| crystal | symmetry | case | theory | remark | result |
|---|---|---|---|---|---|
| NiCu$_2$Al$_2$ | R$\bar{3}$m | Li atom occupying a Ni lattice site, 1 in 7 | DFT-PBEsol | - | density of electronic states g(E) within roughly 0.4 eV on either side of the Fermi level 0.529 states/eV per atom |
| Fe$_2$Co$_2$Cu$_5$Au$_3$ | Cm | - | hybrid DFT (HSE06) | - | density of electronic states g(E) within roughly 0.4 eV on either side of the Fermi level 0.264 states/eV per atom; spin polarisation in the vicinity of the Fermi level -15.98 %; maximum site-projected spin moment 3.256 μ_B |
| Hf5TaC2 | P3m1 | - | DFT-PBEsol | - | density of electronic states g(E) within roughly 0.4 eV on either side of the Fermi level 0.766 states/eV per atom |
| Zr$_3$Ni$_4$Ge$_4$ | Immm | - | SOGGA | - | density of electronic states g(E) within roughly 0.4 eV on either side of the Fermi level 0.448 states/eV per atom |
| ScAl$_2$Si$_2$ | P$\bar{3}$m1 | Mn atom occupying a Sc lattice site, 7.14% Mn | DFT (r2SCAN) | doubtful: the k-mesh, or the interpolation on it, may be too coarse | density of electronic states g(E) within roughly 0.4 eV on either side of the Fermi level 0.326 states/eV per atom |
| SrCaFeGeO$_6$ | P4$_2$/mmc | - | DFT-PBEsol | - | density of electronic states g(E) within roughly 0.4 eV on either side of the Fermi level 0.285 states/eV per atom; maximum site-projected spin moment 2.991 μ_B; total energy with respect to the F$\bar{4}$3m-ordered phase -10.90 meV atom⁻¹ |
| Pt$_4$Cu$_2$InGa | P4/mmm | on the lattice of Pt4Ag2InGa | BEEF-vdW | - | density of electronic states g(E) within roughly 0.4 eV on either side of the Fermi level 0.351 states/eV per atom |
| YNiIn | P31m | Sc atom occupying an Y lattice site, 1 in 9 | r²SCAN+SOC | - | density of electronic states g(E) within roughly 0.4 eV on either side of the Fermi level 0.679 states/eV per atom |
| Ag2CuSnS4 | I-4 | - | DFT-PBEsol | - | density of electronic states g(E) within roughly 0.4 eV on either side of the Fermi level 0.524 states/eV per atom |
| B19 TiPd | - | - | mTASK | - | density of electronic states g(E) within roughly 0.4 eV on either side of the Fermi level 0.906 states/eV per atom |
| Pd$_4$Ga$_3$Ge | R3 | neutral missing Pd atom (next to 5 Ga, 2 Ge and 6 Pd), 32-atom cell | hybrid DFT (HSE06) | - | density of electronic states g(E) within roughly 0.4 eV on either side of the Fermi level 0.183 states/eV per atom |
| Co$_4$NiCu | R3 | - | DFT-PBEsol | - | density of electronic states g(E) within roughly 0.4 eV on either side of the Fermi level 1.038 states/eV per atom; spin polarisation in the vicinity of the Fermi level -63.95 %; maximum site-projected spin moment 1.670 μ_B |